| Formula | Space group | Case | Method | Remark | Result | measured |
|---|---|---|---|---|---|---|
| Mg₂TaO₃ | Immm | using the Mg₂VO₃ cell parameters | GGA-PBEsol | doubtful: a missing or small moment may come from starting with too little spin, or none | average DOS within approximately ±0.4 eV of the Fermi level 0.301 states/eV per atom | - |
| Y₂Fe₃Si₅ (110) surface | P4/mnc | terminated by half a layer of Y, with Fe beneath | r²SCAN | - | E_vac − EF 3.23 eV | - |
| Ni₂Au₈Zn | C2/m | - | r²SCAN | - | Ni spin moment magnitude (with SOC) 0.24 μ_B | - |
| KLi2CeSb2 | P-3m1 | - | r2SCAN+rVV10 | - | net magnetic moment μ 0.00 Bohr magnetons per atom | - |
| C₆H₇NSe₃ | P2₁/m | - | r²SCAN | doubtful: it includes the strain energy of another functional's geometry | formation energy per atom 0.07 eV/atom | - |
| Mg₂MnVO₆ | P1 | - | r2SCAN + spin-orbit coupling | - | anisotropy constant K 0.86 MJ/m³; magnetic anisotropy energy (MAE) 0.53 meV per magnetic atom; μ₀H_a 4.6 T; κ (magnetic hardness) 2.22; upper bound on (BH)_max 44 kJ/m³; spin magnetization μ₀M 0.47 T | - |
| YBiC₃N₆ | Cm | - | HSE06+BSE | - | binding energy of the lowest zero-momentum exciton 0.558 eV; photon energy of the first optically allowed exciton resonance 2.652 eV; reflectance at 589 nm 21.59 %; refractive index at 589 nm 2.736 | - |
| Mg4Pt4Si3 | C2/c | - | r²SCAN | - | density of electronic states at εF 0.18 per eV per atom | - |
| Pt₄Bi₃Sb₅ | R3 | - | r²SCAN | - | mass density 11.62 g/cc; decomposition energy (negative if stable) 14 meV per atom; E_coh 3.95 eV/atom; DOS at the Fermi level 0.15 per eV per atom | - |
| β-Ga₂O₃ | C2/m | S substitutional on O complexed with an O vacancy | PBE0 | S_O–v_O(+6) may not be converged; the host may rearrange around S_O–v_O(+6); S_O(+4) may not be converged; the host may rearrange around S_O(+4) | pairing energy (isolated defects minus complex) for (S_O–V_O)⁶⁺ formed from S_O⁴⁺ + V_O²⁺ -1.87 eV | - |
| MgCd₂ZnO₄ | Imma | Al substitutional on Mg, in the growth regime where the defect forms most readily | r2SCAN with HSE06 band edges | further charges may be stable | ΔEf(q = +1) with the Fermi energy at the VBM -1.42 eV; ΔEf(q = 0) with the Fermi energy at the VBM 0.49 eV | - |
| NdBi2O4I | P4/mmm | - | r²SCAN | 4f levels left out | ΔE_hull 0.0 meV per atom; mass density 8.11 g/cc; ΔHf (incl. SOC) -1.943 eV/atom | - |
| Ta2NbRh9 | P-3m1 | - | r²SCAN | - | average DOS within approximately ±0.4 eV of the Fermi level 0.555 states/eV per atom | - |
| TiTaB₄ (10-12) surface | P6/mmm | - | r²SCAN | - | E_vac − EF 4.46 eV | - |
| Fe₂C | Pbcn | - | r²SCAN | - | net magnetic moment μ 1.31 Bohr magnetons per atom | Fe2C (ε): saturation moment per atom = 1.15 μB |
| fcc Al(111) deposited on rhombohedral ZnGeO₃(0001), coincidence cell 2 | - | - | r2SCAN+rVV10 | this method failed a lab check: work of separation | work of separation W_sep 0.974 J m-2 | - |